Simulation summary

| compound | space group | method | result |
|---|---|---|---|
| ordered In$_{0.5}$Sc$_{0.5}$N | #156 | PBEsol | volume of the unit cell (16 atoms) 222.5 Å³ |
| Cs$_{2}$AgCoCl$_{6}$ | #164 | PBEsol | volume of the conventional unit cell (10 atoms) 278.0 Å³ |
| InGa$_{4}$P$_{3}$NSb | #8 | PET-OMat-S (machine-learned potential) | cell volume V 421.6 Å³; number of atoms in the cell 20 |
| PbSnMoO6 | P312 | PBE | unit-cell volume (9 atoms) 134.0 Å³; volume per atom 14.89 Å³ |
| cubic lead(II) titanate | #221 | r2SCAN | unit cell volume 61.14 Å³; number of atoms in the cell 5 |
| Li$_{4}$CoFe$_{3}$O$_{8}$ | #12 | r²SCAN+U | unit cell volume (Z = 2) 290.6 Å³ |
| Ruddlesden-Popper Sr3Cr2O7 | I4/mmm | r²SCAN+U | cell volume V (24 atoms) 294.0 Å³ |
| HfZr$_{2}$GeO$_{8}$ | #25 | PET-OMat-S (machine-learned potential) | unit cell volume (12 atoms) 135.3 Å³ |
| carborundum | #136 | PBEsol | unit-cell volume (Z = 4) 86.88 Å³; volume per atom 10.86 Å³ |
| Sr$_{2}$ZrSnO$_{6}$ | #225 | r2SCAN | unit cell volume 552.1 Å³; number of formula units Z 4; volume per atom 13.80 Å³ |
| NaCl-type stannous selenide | - | PBE | cell volume V (8 atoms) 222.1 Å³ |
| KRu4O8 | I4/m | r2SCAN | unit cell volume 307.3 Å³; number of formula units Z 2; volume per atom 11.82 Å³ |
| Rb$_{2}$Cu$_{2}$TiSe$_{4}$ | #21 | r²SCAN+rVV10 | unit-cell volume (Z = 2) 452.0 Å³ |
| Ta2ZrC3 | I4/mmm | PET-OMAD-S (machine-learned potential) | volume of the conventional unit cell 137.2 Å³; number of formula units Z 2; volume per atom 11.44 Å³ |
| CsNiS$_{2}$ | #71 | PET-OMat-S (machine-learned potential) | unit cell volume (16 atoms) 452.9 Å³ |
| TiTaSi | #129 | PET-MAD-S 1.6 (machine-learned potential) | conventional cell volume 93.11 Å³; number of formula units Z 2 |
| Mg$_{4}$TaN$_{4}$ | #2 | r2SCAN | unit cell volume 421.9 Å³; number of atoms in the cell 36 |
| Cu$_{7}$Be$_{6}$ | #166 | r2SCAN | volume of the conventional unit cell (hexagonal axes, Z = 3) 378.7 Å³ |
| Al$_{2}$MoTe$_{4}$ | #12 | r²SCAN+rVV10 | unit cell volume (84 atoms) 2773 Å³; volume per atom 33.01 Å³ |
| LuRuIn$_{5}$ | #123 | SCAN | unit cell volume (Z = 1) 154.2 Å³ |
| EuIn$_{2}$Ir$_{4}$Ge$_{4}$ | #121 | PBE+U | unit-cell volume 433.2 Å³; number of formula units Z 2; volume per atom 19.69 Å³ |
| RbHf$_{9}$N$_{10}$ | #187 | r2SCAN | volume of the unit cell (Z = 1) 248.4 Å³ |
| NaIrS2 | R-3m | r2SCAN | volume of the unit cell (hexagonal axes) 258.9 Å³; number of formula units Z 3; volume per atom 21.58 Å³ |
| Tl$_{2}$VCl$_{5}$F | #107 | r²SCAN+U+rVV10 | cell volume (18 atoms) 436.9 Å³; volume per atom 24.27 Å³ |